First-principles data

Ag2AuCu5 (Cmmm)
functional: EAM (force field)
remark: doubtful: it relaxed to a cell whose proportions differ from the given one's by over 8%
volume of the conventional unit cell: 225.5 Å³
number of formula units Z: 2